First-principles data

We ran r²SCAN on Sr8NiMn2N8 (C2/m) and found that its K/μ is 1.88, its speed of longitudinal sound waves is 4.95 km s⁻¹, its speed of sound (transverse waves) is 2.76 km s⁻¹, its average sound velocity is 3.08 km s⁻¹, its Debye temperature θD is 345 K and its lower limit of lattice thermal conductivity is 0.83 W m-1 K-1.
When Y4CuAl3 (P4/mmm) is calculated with r²SCAN (remark: metallic, and in good metals electrons carry most of the heat), the K/μ is 1.75, the speed of longitudinal sound waves is 5.12 km s⁻¹, the speed of sound (transverse waves) is 2.92 km s⁻¹, the average sound velocity is 3.24 km s⁻¹, the Debye temperature θD is 340 K and the lower limit of lattice thermal conductivity is 0.76 W m-1 K-1.
We ran r²SCAN on La5Sn3S (P63/mcm) (remark: metallic, and in good metals electrons carry most of the heat) and found that its K/μ is 1.72, its speed of longitudinal sound waves is 4.01 km s⁻¹, its speed of sound (transverse waves) is 2.30 km s⁻¹, its average sound velocity is 2.55 km s⁻¹, its Debye temperature θD is 240 K and its lower limit of lattice thermal conductivity is 0.48 W m-1 K-1.
When BaNi2(PO4)2 (R-3) is calculated with r²SCAN+U, the K/μ is 1.54, the speed of longitudinal sound waves is 5.70 km s⁻¹, the speed of sound (transverse waves) is 3.36 km s⁻¹, the average sound velocity is 3.73 km s⁻¹, the Debye temperature θD is 485 K and the lower limit of lattice thermal conductivity is 1.3 W m-1 K-1.